* RuH [Fm-3m]: HSE06+D3 energy of formation 0.07 eV per atom
* Pt₂RhCr [#139]: r²SCAN energy of formation -0.26 eV per atom
* ScLaNa₂Te₄ [#10]: r²SCAN energy of formation -1.52 eV per atom
* Cu2MgSnSe4 [Pmn21]: r²SCAN energy of formation -0.61 eV per atom
* Pd5AuIn6 [P2/m]: PET-OMAD-S (machine-learned potential) (remark: doubtful) energy of formation -0.45 eV per atom
* Ti3RuRh2 [P4/mmm]: PBEsol energy of formation -0.74 eV per atom
* Cu₂BaGeS₄ [#23]: PBEsol energy of formation -0.81 eV per atom
* GaAlP2 [P63mc]: r²SCAN energy of formation -0.63 eV per atom
* La3Pt6Zn2 [Im-3m]: r²SCAN energy of formation -1.01 eV per atom
* Pt₄Nb₃ [#139]: optB86b-vdW (remark: doubtful: it includes the strain energy of another functional's geometry) energy of formation -0.61 eV per atom
* Co2CuPtIr2Si6 [Pm]: MS-PBEl (remark: doubtful: it includes the strain energy of another functional's geometry) energy of formation -0.28 eV per atom
* TeSnO₄ [#198]: HSE06 energy of formation -0.85 eV per atom
* GaIn4AsBi4 [R3m]: PET-OMat-S (machine-learned potential) energy of formation 0.04 eV per atom
* Ga₃MgBa₂ [#8]: r²SCAN energy of formation -0.42 eV per atom
* CrV₇ [#139]: HSE06 (remark: doubtful: it includes the strain energy of another functional's geometry) energy of formation 0.12 eV per atom
* GaTi₆Si [#187]: r²SCAN energy of formation -0.42 eV per atom
* In₃Ir₂ [#164]: PBEsol energy of formation -0.11 eV per atom
* CaMgSn2O6 [Imm2]: r2SCAN+D3(BJ) energy of formation -2.38 eV per atom
* NbTi₇C₄ [#160]: r²SCAN energy of formation -0.76 eV per atom
* Sc5Sn2Si2 [Cmce]: r²SCAN energy of formation -0.78 eV per atom
* HfN [P63/mmc], started as P63/mmc: PBEsol energy of formation -1.92 eV per atom [experiment: HfN (NaCl type, Fm-3m): formation enthalpy = -369.4 kJ/mol]
* Cu5Al4 [I4/mmm]: rSCAN (remark: doubtful: it includes the strain energy of another functional's geometry) energy of formation -0.15 eV per atom
* NbAsO₄ [#2]: r2SCAN+rVV10 energy of formation -2.21 eV per atom
* lovozerite-type ZrNa₈Si₆O₁₈: r²SCAN energy of formation -2.77 eV per atom